anatase TiO2 (space group I4_1/amd) (under biaxial strain of +3% in the (110) plane) was studied in PBEsol, where its strain energy per atom equals 12.85 meV/atom and its average of the two in-plane principal stresses (tension taken as positive) equals 6.202 GPa.